DFT results

monoclinic Cs4CdZnSn2 [C2/m, monoclinic]
functional: MACE-MPA-0 (machine-learned potential)
remark: doubtful: it relaxed to a cell whose proportions differ from the given one's by over 8%
formation energy per atom: -0.2 eV/atom

(010) orthorhombic ZrTi2Ge surface [Cmcm, orthorhombic]
functional: the study of adsorption in HSE06 (starting from r2SCAN's structures)
HSE06 adsorption energy of H: -0.545 eV

rhombohedral Y8GaGe3Te4 [R-3m, rhombohedral]
functional: r2SCAN+rVV10
Te 5p orbital occupancy per atom: 4.6
mean energy of the filled tellurium 5p states measured from the Fermi level: -3.44 eV

CaLaCuS3 [Pnma]
functional: DFT-r2SCAN
La 5d orbital occupancy per atom: 1.8
La 4f orbital occupancy per atom: 0.2
normalized first moment of the occupied La 4f projected density of states about the VBM: -1.84 eV
Cu 3d orbital occupancy per atom: 9.7
normalized first moment of the occupied Cu 3d projected density of states about the VBM: -2.04 eV
S 3p orbital occupancy per atom: 5.0

orthorhombic La6Mg5In [Cmmm, orthorhombic]
functional: DFT-r2SCAN
average QTAIM atomic volume of La: 31.5 Å³
average QTAIM atomic volume of Mg: 29.2 Å³
average QTAIM atomic volume of In: 41.2 Å³

triclinic C22H18Cl2N2Pd [P-1, triclinic]
functional: r2SCAN+rVV10
C 2p orbital occupancy per atom: 2.9
normalized first moment of the occupied C 2p projected density of states about the VBM: -4.82 eV
Cl 3p orbital occupancy per atom: 5.5
normalized first moment of the occupied Cl 3p projected density of states about the VBM: -1.66 eV

Pt3Sn(111) on TiC(001) (rock salt structure)
functional: r2SCAN+rVV10
remark: this method failed its lab check
W_sep: 2.48 J/m²
metal–substrate work of adhesion W_a (not exceeding 2σ_metal): 2.48 J/m²
wetting angle θ: 63 deg

monoclinic SrPd11Si [C2/m, monoclinic]
functional: DFT-r2SCAN
unscreened Drude plasma energy: 3.18 eV
lowest bare plasma energy over all polarisations: 2.61 eV
Q_LSP (−ε′/ε″) at 633 nm: 0.27
solar absorptance α_s (opaque): 37 %
visible light transmission (VLT) through a 10 nm film: 25 %
spectral width of the hyperbolic regime: 0.00 eV